Calculated properties

| crystal | symmetry | case | method | remark | result |
|---|---|---|---|---|---|
| ThRhGa | P-62m, No. 189 | - | DFT-r2SCAN | - | percent change of axes for 1 percent of volume (a) 0.44; percent change of axes for 1 percent of volume (c) 0.12 |
| Li5CrI8 | Cmmm | - | r²SCAN+U+rVV10 | - | bulk over shear modulus 1.53; longitudinal sound speed 2.84 km/s; transverse sound speed 1.68 km/s; mean sound speed 1.86 km/s; Debye temperature 180 K; minimum lattice thermal conductivity 0.36 W/(m K) |
| AgCuAl2Te4 | I-42m, No. 121 | - | r²SCAN+SOC | The undoped crystal's own electrons and holes change the coefficient by 10 μV/K or more up to 10¹⁸ per cm³ at 900 K, and the second set's often at heavier doping and lower temperature too. Those values hang on the gap, and on giving electrons and holes the same relaxation time. r2SCAN usually makes a gap too narrow. HSE06 gives these bands a gap of 1.30 eV | undoped carriers of each sign (600 K) 2.9e+15 per cm³; undoped carriers of each sign (900 K) 1.4e+17 per cm³ |
| Zr4CuGe | P4/mcc, No. 124 | - | DFT-r2SCAN | - | energy of formation -0.43 eV/atom |
| Li5TaO5 | C2/m, No. 12 | thulium incorporated on the lithium sublattice (Tm_Li), on the 4i (0.29, 0, 0.15) site | r²SCAN with HSE06 band edges | further charges may be stable | zero phonon line (hole capture at charge +1) 4.39 eV; relaxation energy (hole capture at charge +1) 1.20 eV; mean phonon energy (hole capture at charge +1) 65 meV; lower bound on the Huang Rhys factor (hole capture at charge +1) 18.3; emission peak if radiative (hole capture at charge +1) 3.19 eV |
| Ca2Co2GeN | Immm | - | DFT-r2SCAN | - | energy of formation -0.57 eV/atom |
| CrGe2 | Pnma, No. 62 | double counting: fixed, bands: pbesol, kelvin: 600 | PBEsol+DMFT at 600 K with a fixed double counting | - | magnetic ions' share of the states at the poorer edge of the gap by DMFT, taken as 0 if there is no gap or a wide band sets it 0.00 % |
| Cs2Li2UTe4 | C2/m, No. 12 | - | r²SCAN+rVV10 | - | nearest neighbours (Li–Te) 2.75 Å; nearest neighbours (U–Te) 3.07 Å; nearest neighbours (Cs–Te) 3.84 Å |
| Sr2WMoO8 | I-4, No. 82 | - | HSE06+BSE | - | binding energy of the lowest direct exciton 2.013 eV; energy of the lowest bright exciton 4.632 eV; refractive index at 589 nm with excitons 1.947 |
| HgBiOS | C2 | - | MACE-MPA-0 (machine-learned potential) | without LO-TO splitting | top optical phonon 475 cm-1 |
| film of cubic ScNiSb(110) on cubic BaZrO3(110) | - | - | r²SCAN+rVV10 | - | work of separation 2.09 J/m²; shortest distance across 1.95 Å; interface dipole 0.793 eV |
| Ti3Co2Au | P4/mmm, No. 123 | - | r²SCAN+SOC | - | spin magnetisation 0.34 T |